Q: What does LDA give for the (100) surface of ZrSnO4 (I-4m2) (7.9 Å film) (remark: doubtful: it includes the strain energy of another functional's geometry)?
A: The surface energy is 1.22 J/m2.

Q: What does HSE06 give for monoclinic Br6 Cu1 Pu1 Rb2 (C2/m, monoclinic)?
A: The calculated band gap is 3.05 eV.

Q: What does r2SCAN give for monoclinic Ca1 Ga2 Pd4 Y2 (C2/m, monoclinic)?
A: The field gradient Vzz (Ga) is 9.82 ×10²¹ V/m², the field gradient's asymmetry (Ga) is 0.17, the quadrupole coupling size (Ga) is 40.6 MHz and the highest NQR line (Ga) is 20.4 MHz.

Q: What does r2SCAN give for Sc5In2Si (I4/mcm)?
A: The energy of formation is -0.57 eV/atom.